Calculated properties

Formula; Symmetry; Theory; Result
cubic iridium indium tin oxide IrIn6Sn2O8; Fm-3m, No. 225; DFT (PBE); volume of the unit cell (Z = 4) 1126 Å³
monoclinic cesium promethium bismuth selenide Cs3Pm2BiSe6; C2/m, No. 12; r2SCAN+rVV10; "cell volume 807.1 Å³; number of formula units Z 2"
orthorhombic Sn4Pb4SeS5Te2; Fmm2, No. 42; DFT (PBEsol); volume of the conventional unit cell (64 atoms) 1743 Å³
GaAlP2; R3m; PET-OMAD-S+D3(BJ) (machine-learned potential); "unit-cell volume (hexagonal axes) 237.1 Å³; number of formula units Z 3"
monoclinic titanium zirconium vanadium silicide TiZrVSi6; P2, No. 3; DFT (PBEsol); "cell volume V 128.0 Å³; number of atoms in the cell 9"
AuIn2Sn2; C2/c; DFT (PBE); unit cell volume (20 atoms) 520.5 Å³
HfTiIr6B; P4/nmm; DFT (r2SCAN); "unit-cell volume 253.4 Å³; number of atoms in the cell 18; volume per atom 14.08 Å³"
cubic SnTiCaBaO6; F-43m, No. 216; MACE-MPA-0 (machine-learned potential); "cell volume 527.3 Å³; number of formula units Z 4; volume per atom 13.18 Å³"
hexagonal Sr-Pd compound SrPd5; P6/mmm, No. 191; DFT (PBEsol); "volume of the conventional unit cell 108.4 Å³; number of formula units Z 1"
rhombohedral yttrium indium nitride YInN2; R-3m, No. 166; DFT (PBEsol); "unit cell volume (hexagonal axes) 160.5 Å³; number of formula units Z 3"
AgAl; P63/m; OFR2; cell volume V (12 atoms) 210.6 Å³
CuCdSn2O6; R3; MACE-MPA-0 (machine-learned potential); conventional cell volume (hexagonal axes, Z = 3) 378.7 Å³
SiO2; I41/amd; SevenNet-l3i5+D3(BJ) (machine-learned potential); "cell volume 103.9 Å³; number of atoms in the cell 12; volume per atom 8.657 Å³"
tetragonal Ta-W-Mo compound TaW2Mo13; P4/mmm, No. 123; PET-MAD-S 1.6 (machine-learned potential); "conventional cell volume 254.8 Å³; number of formula units Z 1"
monoclinic gallium indium arsenide Ga7InAs8; Pm, No. 6; DFT (PBEsol); "conventional cell volume 372.5 Å³; number of formula units Z 1"
triclinic actinium iron neptunium oxide Ac2FeNpO8; P-1, No. 2; r2SCAN+U; "unit cell volume 182.2 Å³; number of atoms in the cell 12; volume per atom 15.18 Å³"
tetragonal SnInPt2Ba2Ge4; P4mm, No. 99; DFT (PBEsol); "unit cell volume 228.7 Å³; number of atoms in the cell 10"
trigonal palladium copper boride Pd6Cu2B; P-3m1, No. 164; DFT (r2SCAN); "unit-cell volume (Z = 1) 123.4 Å³; volume per atom 13.71 Å³"
Ba2SiO4; I4/mmm; rMS-RPBEl; "cell volume V 202.2 Å³; number of formula units Z 2"
zincblende SnGe; -; DFT (PBEsol); "unit-cell volume 228.4 Å³; number of formula units Z 4"
tetragonal palladium nickel silicide Pd2NiSi6; I4/mmm, No. 139; PET-OMat-S (machine-learned potential); unit cell volume (Z = 2) 275.6 Å³
AlB2-type MnB2; P6/mmm; r2SCAN+rVV10; "cell volume V 23.46 Å³; number of atoms in the cell 3; volume per atom 7.820 Å³"
HgZnSn2Bi4; I-4; DFT (PBEsol); volume of the unit cell (16 atoms) 574.6 Å³
monoclinic ordered Zr0.5Ti0.5O2; Pc, No. 7; DFT (PBE); "cell volume V 134.5 Å³; number of atoms in the cell 12; volume per atom 11.21 Å³"
ScZr2; Cmcm; DFT (r2SCAN); unit cell volume (Z = 4) 284.3 Å³
YPt2Cu3; Imm2; MACE-MPA-0 (machine-learned potential); "unit cell volume 195.1 Å³; number of formula units Z 2; volume per atom 16.26 Å³"
hexagonal titanium tantalum indium carbide TiTaInC; P63mc, No. 186; LAK; "unit-cell volume (Z = 2) 125.5 Å³; volume per atom 15.68 Å³"
AcI3; Cmcm; r2SCAN+rVV10; "unit-cell volume 659.5 Å³; number of formula units Z 4"
WO2; Pa-3; DFT (LDA); "unit cell volume 119.7 Å³; number of atoms in the cell 12"
hexagonal Ce-Li-Zn compound CeLi2Zn3; P6/mmm, No. 191; MACE-MPA-0 (machine-learned potential); "unit cell volume 108.0 Å³; number of formula units Z 1; volume per atom 18.01 Å³"
tetragonal VRb2I2Cl4; I4/mmm, No. 139; r2SCAN+U+rVV10; conventional cell volume (Z = 2) 560.3 Å³
tetragonal cerium silicide Ce3Si2; P4/mbm, No. 127; DFT (r2SCAN); "cell volume V 256.6 Å³; number of formula units Z 2; volume per atom 25.66 Å³"